{"compound": "CoPt3Si8", "space_group": "Cmmm", "method": "r2SCAN+SOC", "volume of the conventional unit cell (Z = 2) [Å³]": 360.3}
{"compound": "thallium bismuth selenide", "space_group": "R-3m", "method": "LDA", "conventional cell volume (hexagonal axes) [Å³]": 331.2, "number of formula units Z": 3}
{"compound": "Sr2FeO2Cl2", "space_group": "I4/mmm", "method": "SevenNet-l3i5 (machine-learned potential)", "unit-cell volume [Å³]": 265.0, "number of formula units Z": 2}
{"compound": "BaLa2F8", "space_group": "P4/mmm", "method": "r²SCAN", "volume of the conventional unit cell [Å³]": 208.8, "number of formula units Z": 1, "volume per atom [Å³]": 18.98}
{"compound": "Pt2B", "space_group": "Pnnm", "method": "r²SCAN", "unit cell volume (Z = 2) [Å³]": 78.53}
{"compound": "Th5Pt4Cd", "space_group": "Pmmm", "method": "r²SCAN", "volume of the unit cell (10 atoms) [Å³]": 261.5}
{"compound": "W2GeP", "space_group": "Cmm2", "method": "PET-OMAD-S (machine-learned potential)", "volume of the unit cell (Z = 2) [Å³]": 115.1}
{"compound": "YRhAu2", "space_group": "P4/mmm", "method": "TM", "volume of the conventional unit cell (4 atoms) [Å³]": 71.15}
{"compound": "SrLaSbS", "space_group": "R3m", "method": "r2SCAN+SOC", "conventional cell volume (hexagonal axes, Z = 3) [Å³]": 382.8}
{"compound": "ScB3N4", "space_group": "Amm2", "method": "PET-OMat-S (machine-learned potential)", "cell volume [Å³]": 131.0, "number of atoms in the cell": 16}
{"compound": "NaCaP", "space_group": "F-43m", "method": "r²SCAN", "unit cell volume (12 atoms) [Å³]": 309.2}
{"compound": "TlAlPAs", "space_group": "P3m1", "method": "PBE+D3", "unit-cell volume (4 atoms) [Å³]": 101.6}
{"compound": "Pd5Pt6Cu", "space_group": "Immm", "method": "r²SCAN", "cell volume V (24 atoms) [Å³]": 355.7}
{"compound": "WO2", "space_group": "I41/amd", "method": "r²SCAN", "unit cell volume [Å³]": 129.9, "number of atoms in the cell": 12, "volume per atom [Å³]": 10.83}
{"compound": "SnSi3", "space_group": "P-6m2", "method": "r2SCAN+SOC", "volume of the conventional unit cell (8 atoms) [Å³]": 187.8}
{"compound": "WVO4", "space_group": "P2/c", "method": "MACE-MPA-0 (machine-learned potential)", "cell volume (12 atoms) [Å³]": 137.2}
{"compound": "SrCaFeNbO6", "space_group": "F-43m", "method": "PBEsol", "volume of the unit cell (Z = 4) [Å³]": 454.3}
{"compound": "CaIrO3-type Ga2O3", "space_group": "Cmcm", "method": "PBEsol", "unit cell volume [Å³]": 185.4, "number of atoms in the cell": 20}
{"compound": "Bi2Cr2O7", "space_group": "Fd-3m", "method": "PBE+U", "cell volume [Å³]": 1214, "number of formula units Z": 8, "volume per atom [Å³]": 13.79}
{"compound": "antiperovskite Ca3PbO", "space_group": "Pm-3m", "method": "r²SCAN", "volume of the conventional unit cell (Z = 1) [Å³]": 113.0}
{"compound": "Hg4S2SeTe", "space_group": "Amm2", "method": "PBEsol", "volume of the conventional unit cell [Å³]": 457.0, "number of formula units Z": 2}
{"compound": "LaCuCdAs2", "space_group": "P3m1", "method": "r²SCAN", "unit cell volume [Å³]": 116.4, "number of atoms in the cell": 5}
{"compound": "Ba2Pd5Sb4", "space_group": "Fmmm", "method": "r2SCAN+rVV10", "volume of the unit cell [Å³]": 1074, "number of formula units Z": 4}
{"compound": "VNb2W3", "space_group": "P4/mmm", "method": "r2SCAN+SOC", "cell volume V [Å³]": 96.21, "number of atoms in the cell": 6}